| compound | symmetry | functional | result |
|---|---|---|---|
| monoclinic TaTi2Se6 | C2/m | r2SCAN+D3(BJ) | cell volume (18 atoms) 404.9 Å³ |
| tetragonal Ra5Sb2O2 | P4/mmm | r2SCAN+rVV10 | unit cell volume 325.5 Å³; number of atoms in the cell 9 |